formula & space group & theory & result \\
\hline
monoclinic Rb₂CO₃ & P2₁/c, monoclinic & vdW-DF2 & unit cell volume 447.8 Å³; number of formula units Z 4 \\
monoclinic Sn₂₃Ge₈RuTe₃₂ & Cm, monoclinic & r²SCAN+rVV10 & unit cell volume 3922 Å³; number of atoms in the cell 128 \\
Ni & Im-3m & GGA-PBE & unit cell volume 21.95 Å³; number of atoms in the cell 2 \\
ThOTe & P4/nmm & AM05 & unit cell volume 126.3 Å³; number of atoms in the cell 6 \\
trigonal zirconium palladium oxide (ZrPd₂O₆) & P3̄1m, trigonal & r²SCAN & unit cell volume 101.7 Å³; number of atoms in the cell 9; volume per atom 11.30 Å³ \\
AuScO2 & R-3m & HSE & unit cell volume (hexagonal axes, Z = 3) 165.7 Å³ \\
orthorhombic indium niobium oxide (InNbO₄) & Cmcm, orthorhombic & PET-OMAD-S (machine-learned potential) & unit cell volume 354.1 Å³; number of formula units Z 4 \\
MgSnSb2 & I-42d & HSE06+D3 & unit cell volume (Z = 4) 526.2 Å³ \\
monoclinic indium gallium selenide (InGaSe₃) & Cc, monoclinic & r²SCAN & unit cell volume (20 atoms) 550.4 Å³ \\
rhombohedral platinum nickel telluride (PtNiTe₂) & R3m, rhombohedral & PBE+D3(BJ) & unit cell volume (hexagonal axes, 12 atoms) 246.8 Å³; volume per atom 20.56 Å³ \\
Sb2Se8I & I422 & GGA-PBE & unit cell volume (Z = 4) 1333 Å³ \\
rhombohedral Ga₅N₂As₃ & R3m, rhombohedral & SevenNet-0 (machine-learned potential) & unit cell volume (hexagonal axes) 573.2 Å³; number of formula units Z 3 \\
tetragonal manganese nickel phosphide (Mn₅Ni₆P₆) & I4/mmm, tetragonal & r²SCAN+rVV10 & unit cell volume (34 atoms) 417.9 Å³ \\
BaPd2As2 & P4/mmm & GGA-PBE & unit cell volume 112.5 Å³; number of atoms in the cell 5; volume per atom 22.49 Å³ \\
Sn2Si2GeC3 & Cm & PET-MAD-S 1.6 (machine-learned potential) & unit cell volume 251.4 Å³; number of atoms in the cell 16 \\
monoclinic La-Ag-Al compound La₃Ag₈Al₃ & C2/m, monoclinic & r²SCAN & unit cell volume (Z = 2) 602.8 Å³; volume per atom 21.53 Å³ \\